Calculated properties

Rb2SbB3O8 (P21/c), O vacancy, site 4e at 0.05 0.65 0.71 by DD-RSH-CAM -> ε(+/2+) − Ev 4.27 eV, Ec − ε(+/2+) 4.03 eV, ε(0/+) − Ev 4.47 eV, Ec − ε(0/+) 3.83 eV
Ga₂InP₃ (Imm2) by r2SCAN+rVV10 -> compression modulus 83 GPa
MgFeVO4 (P41) by r2SCAN+U -> EFG tensor eigenvalue Vzz for Mg 0.168 ×10²¹ V/m², ηQ(Mg) 0.75, Mg quadrupolar coupling constant CQ (absolute value) 0.810 MHz, position of the highest-frequency peak in the magnesium NQR spectrum 0.223 MHz, EFG tensor eigenvalue Vzz for Fe 1.31 ×10²¹ V/m², ηQ(Fe) 0.74
hexagonal YAlO3 (P63/mmc) by vdW-DF-cx -> computed electronic band gap 3.69 eV
AuRbTe (P6₃/mmc) by r2SCAN+rVV10 -> total magnetic moment per atom 0.00 μB/atom
amorphous Al₄₀O₆₀ (at.%), substitutional Se impurity at the O site (Se_O), arithmetic mean over sites by HSE06 (remark: this method failed its lab check; a learned potential made the glass) -> effective correlation energy U for charge state +1 -0.30 eV
In₃Ag₂CuLa₃ (P6̄2m) by r2SCAN -> NN Cu–In separation 2.83 Å, NN Ag–In separation 3.05 Å, NN La–Cu separation 3.17 Å
Ca2Pd5Ga4 (Fmmm), (001) surface by RPA, on RPBE's structures -> adsorption energy of CO in the random phase approximation -0.64 eV
RhNbP₂ (Pnma) by r2SCAN -> Nb 4d electron count per atom (filled states) 4.4, occupied Nb 4d band center relative to the Fermi level -3.09 eV, Rh 4d electron count per atom (filled states) 8.3, occupied Rh 4d band center relative to the Fermi level -3.23 eV, P 3p electron count per atom (filled states) 3.4, occupied P 3p band center relative to the Fermi level -4.39 eV
Zn₃Pb₃SeTe₅ (P3m1), at p = 1.5 GPa by HSE06 -> computed electronic band gap 0.48 eV
GaCs₂H₃P₄O₁₄ (P2₁/c) by r2SCAN shifted to the HSE06 gap -> n (λ = 589 nm, E at 39° to a) 1.56, index of refraction for b-polarized light (589 nm) 1.57, refractive index (589 nm, 49° from c) 1.58
Na2CoCl4 (Pnma) by r2SCAN+U -> enthalpy of formation -1.65 eV per atom
HfZnCu₂Se₄ (I4̄) by HSE06 -> average electron effective mass 0.52 mₑ
VW2Ir3 (Pmmm) by r2SCAN -> G-modulus 180 GPa, elastic modulus (E) 458 GPa, Poisson's ratio ν 0.28, volumetric mass density 19 g/cm^3, bulk modulus −V(∂P/∂V) 339 GPa, universal elastic anisotropy index 0.85
SnAg₃Ca₂ (Fmmm) by r2SCAN -> average volume of calcium atoms by Bader partitioning 14.8 Å^3, average volume of silver atoms by Bader partitioning 27.4 Å^3, average volume of tin atoms by Bader partitioning 33.3 Å^3
Sc₂CdS₄ (Fd3̄m) by r2SCANh -> computed electronic band gap 1.97 eV; vs experiment: band gap = 2.3 eV (spinel)
NiLi₂Cl₅ (Cmcm) by r2SCAN+U+rVV10 -> Ni 3d electron count per atom (filled states) 8.3, VBM-referenced center of mass of the occupied Ni 3d partial DOS -3.18 eV, Cl 3p electron count per atom (filled states) 5.5, VBM-referenced center of mass of the occupied Cl 3p partial DOS -1.68 eV
ZnCaBaO₃ (Cmcm) by r2SCAN -> energy above the hull (EAH) 86 meV/atom, E_coh 4.85 eV per atom, volumetric mass density 5.11 g/cm^3
In₂AgLa₂ (C2/m) by r2SCAN -> density of electronic states at εF 0.76 per eV per atom
Ga₅BN₆ (P3m1) by DSH+SOC -> computed electronic band gap 3.78 eV
YbNaS₂ (R3̄m), (101̄1) facet, top layer half a plane of S, then half a plane of Yb, half a plane of S and Na by r2SCAN -> S surface-atom displacement along the outward normal, referenced to the slab center -0.16 Å
Fe₂V (I4/mmm) by r2SCAN -> interband ε2 averaged over 800–2500 nm 31
RuCoRbCl₆ (C2) by r2SCAN+U+rVV10 shifted to the HSE06 gap -> computed absorption onset energy minus bandgap 0.12 eV, E_onset (direct absorption, α = 10/μm) 3.70 eV, 589 nm absorption coefficient due to k-conserving transitions 0.00 per μm, ideal PCE at 0.5 μm absorber thickness (direct transitions only) 9.5 %
BaPb3-type Al₃Y by PBEsol -> V/N 19.0 A^3/atom
GaIn₂AgCs₂Te₆ (C2/c) by r2SCAN -> V/N 39.7 A^3/atom
MoVS3Se (P3m1) by HSEsol -> computed electronic band gap 0.00 eV
RaAsF (Cmcm) by r2SCAN+rVV10 -> average net Bader charge per Ra atom 1.57 e, average net Bader charge per As atom -0.70 e, average net Bader charge per F atom -0.88 e
In₂Au₂Sb (P3̄m1), ε_[112̄0] = -3%, uniaxial by r2SCAN+D4 -> density of states within about 0.2 eV of the Fermi energy 0.375 states/eV per atom
monoclinic B2S3 (P21/c) by HSEsol -> computed smallest direct gap 3.24 eV
RhRu₅ (R32), (101̄0) facet, 4.0 Å thick film by vdW-DF-C09 -> E_vac − EF 4.36 eV
Ti₂Hf₂CN₃ (Cmmm) by PBEsol+DMFT -> largest persistent d-electron local moment in the paramagnet 0.124 μB, largest instantaneous d-shell moment m_inst 1.447 μB, quasiparticle mass enhancement 1/Z 1.158
TlLa2Mo2O8(AsO4) (C2/c) by r2SCAN -> enthalpy of formation -2.47 eV per atom